DFT results

r2SCAN gives MgZnAl2 (Cmcm) a volume of the conventional unit cell of 278.9 Å³ and a number of formula units Z of 4. rigid-ion Morse (force field) predicts that SiO2 (P1, no. 1) has a volume of the conventional unit cell (Z = 4) of 214.2 Å³. rigid-ion Morse (force field) predicts that GeSiO4 (C2221) has a unit cell volume of 887.5 Å³, a number of formula units Z of 8 and a volume per atom of 18.49 Å³. HSE06 gives ZnGeO3 (P-1, no. 2) a volume of the unit cell (10 atoms) of 139.7 Å³. SevenNet-0 (machine-learned potential) predicts that YGe (P21/m, no. 11) has a volume of the conventional unit cell (Z = 2) of 92.25 Å³. r2SCAN predicts that Ba5Bi2OSe (P4/mmm) has a unit-cell volume of 343.1 Å³ and a number of formula units Z of 1. PET-OMAD-S (machine-learned potential) predicts that Sn4CdTe5 (I4, no. 79) has a unit cell volume of 601.5 Å³ and a number of formula units Z of 2. PBEsol gives ZnAg2MgCa (F222, no. 22) a volume of the unit cell (Z = 4) of 419.9 Å³. r2SCAN predicts that Sn2SiGeO8 (I-4m2, no. 119) has a unit-cell volume of 264.9 Å³ and a number of formula units Z of 2. PET-OMat-S (machine-learned potential) gives SnPdAg (Amm2, no. 38) a unit cell volume (Z = 2) of 114.2 Å³ and a volume per atom of 19.04 Å³. r2SCAN+U+rVV10 gives CrCaRbCl6 (P-31c, no. 163) a cell volume V (Z = 2) of 536.9 Å³. r2SCAN gives SrN2 (P42/mnm, no. 136) a unit cell volume of 100.2 Å³, a number of formula units Z of 2 and a volume per atom of 16.70 Å³. r2SCAN+U predicts that MnGeO3 (C2/m, no. 12) has a unit cell volume (20 atoms) of 221.6 Å³. LDA predicts that AlYMg (P63/mmc, no. 194) has a unit cell volume (6 atoms) of 133.7 Å³. PBEsol gives CsCl-type AlRu a unit cell volume of 26.55 Å³ and a number of formula units Z of 1. r2SCAN+U gives ilmenite-type MnZnO3 a unit-cell volume (hexagonal axes) of 293.1 Å³ and a number of formula units Z of 6. PET-OMat-S (machine-learned potential) predicts that Ir2RuW (Amm2, no. 38) has a volume of the unit cell of 232.9 Å³, a number of formula units Z of 4 and a volume per atom of 14.56 Å³. r2SCAN predicts that WAlSe4 (C2/m) has a volume of the unit cell (Z = 4) of 521.9 Å³. PBEsol gives BaAs2B2O7 (R32) a cell volume V (hexagonal axes, 36 atoms) of 458.9 Å³ and a volume per atom of 12.75 Å³. HSE06 gives PbRb2Te2 (Ibam, no. 72) a conventional cell volume of 955.9 Å³ and a number of atoms in the cell of 20. r2SCAN predicts that Pb3MnZr5 (P63/mcm, no. 193) has a unit cell volume (Z = 2) of 396.4 Å³ and a volume per atom of 22.02 Å³. r2SCAN predicts that B4 ZnO has a volume of the conventional unit cell of 47.51 Å³ and a number of formula units Z of 2. r2SCAN+rVV10 predicts that Cd5TeS4 (R3m, no. 160) has a volume of the unit cell (hexagonal axes) of 802.8 Å³ and a number of formula units Z of 3. PBE gives AlB3N4 (P-43m, no. 215) a unit-cell volume (8 atoms) of 56.61 Å³.